{"formula": "triclinic Sc2Mo2BC2", "sg": "P1", "xc": "SevenNet-0 (machine-learned potential)", "unit cell volume [Å³]": 193.0, "number of atoms in the cell": 14, "volume per atom [Å³]": 13.78}
{"formula": "YGaTiO5", "sg": "Pbam", "xc": "DFT-r2SCAN", "unit cell volume [Å³]": 362.2, "number of atoms in the cell": 32}
{"formula": "tetragonal YRu2Ga2C", "sg": "P4/mmm", "xc": "optPBE-vdW", "unit cell volume [Å³]": 93.72, "number of atoms in the cell": 6}
{"formula": "TlInS2", "sg": "R3m", "xc": "DFT (LDA)", "unit cell volume (hexagonal axes) [Å³]": 270.8, "number of formula units Z": 3, "volume per atom [Å³]": 22.57}
{"formula": "monoclinic YSc2In2N5", "sg": "C2/m", "xc": "SevenNet-0 (machine-learned potential)", "unit cell volume (20 atoms) [Å³]": 255.9}
{"formula": "hexagonal yttrium selenide fluoride", "sg": "P-6m2", "xc": "DFT (LDA)", "unit cell volume [Å³]": 51.49, "number of atoms in the cell": 3}
{"formula": "orthorhombic InGa3PAs3", "sg": "Pmm2", "xc": "DFT-r2SCAN", "unit cell volume [Å³]": 187.2, "number of atoms in the cell": 8}
{"formula": "monoclinic ScSb2S4Br", "sg": "C2/m", "xc": "DFT-PBEsol", "unit cell volume (Z = 2) [Å³]": 367.7}